MgNiGe2O6 [R3, no. 146]
functional: r²SCAN+U, with HSE06's ε∞
highest optical phonon frequency for q → 0 including the nonanalytic term: 743 1/cm
maximum refractive index n over all polarization directions: 1.93